Computed values

## CdI2-type tin(IV) selenide, temperature: 300
derived from AMSET without the carriers' screening of phonons (r²SCAN's bands fitted to HSE06's, with spin-orbit coupling), and from the phonons' Boltzmann equation (r²SCAN+rVV10) results
dimensionless figure of merit at 600 K, optimised over electron concentration, with the phonon thermal conductivity scaled from 300 K: 0.35